According to r2SCAN+U, the (010) Fe(SeO$_3$)F surface [P2$_1$/c, No. 14] (top layer F (out of O$_2$F), then half a plane of Fe, Se, O, O$_2$F, 2 O (out of O$_2$F) and O, from the bulk band edges) has an E$_{vac}$ − E$_{VBM}$ of 8.5 eV.

At the r2SCAN+rVV10 level, the (01-120) surface of Mg4ZnSe5 [R3m] (ending in Mg4ZnSe5 over Mg4ZnSe5, from the bulk band edges) shows an E$_{vac}$ − E$_{VBM}$ of 6.3 eV.

At the r2SCAN+U level, the (001) Ruddlesden-Popper Sr$_3$Fe$_2$O$_6$ surface [I4/mmm, No. 139] shows an E$_{vac}$ − E$_{VBM}$ of 4.2 eV.

According to DFT-HSE06, the (100) surface of BaAg2SiSe4 [I-42m] (ending in 2 Se over BaAg2Si, from the bulk band edges) has an E$_{vac}$ − E$_{VBM}$ of 5.1 eV.